Simulation summary

Formula, Symmetry, System, Method, Result
Tl3(BH4)Br2, P3m1, -, G0W0 with the Wannier-Mott model (from r²SCAN), lowest direct exciton energy (G0W0+BSE) 4.12 eV
C40 vanadium disilicide, P6_422, (10-10) in-plane biaxial strain of -3%, PET-OMat-S (machine-learned potential), energy relative to the unstrained structure 33.73 meV per atom; average in-plane stress (σ_xx + σ_yy)/2 (tensile > 0) -14.72 GPa
CaCN2 (calcium cyanamide), R-3m, "neutral V_C defect, 52-atom supercell, elemental reference states", LDA, ΔE_f 3.28 eV
RbPaO3, Pm-3m, (110) surface, r²SCAN, surface energy γ 1.06 J/m2
K2HfO3, Cmcm, -, r²SCAN, electronic part of the relative permittivity (ε_el) 2.87; frequency of the lowest-lying optic mode at the zone centre -65 cm⁻¹; ω_max(Γ) with LO–TO splitting 770 cm⁻¹
PdI2Br, C2/c, -, HSE06, calculated min. direct gap 0.55 eV
SnGeF4, P21, -, HSE06, calculated E_gap 4.69 eV
Pb8Te7I2, Cm, -, PBEsol, total magnetic moment per atom 0.00 μB per atom
Mo3Re, Fm-3m, -, r²SCAN with the coupling to phonons, electronic heat capacity coefficient γ_el (r2SCAN functional) 16.08 mJ/(mol K²)
α-quartz silicon dioxide, P3_121, "B_Si defect, 1 out of 9", PBEsol, total magnetization of the cell 1 Bohr magnetons; maximum local spin moment 0.239 Bohr magnetons
Cd4AsSe2Cl, Pm, -, r²SCAN+rVV10, volume per atom 28.6 Å³/atom
scheelite thorium germanate, -, temperature: 600, Boltzmann equation in PET-MAD (on a structure that the potential relaxed and DFT didn't), thermal-conductivity-weighted median phonon mean free path at 600 K from the BTE with a machine-learning interatomic potential 27.7 nm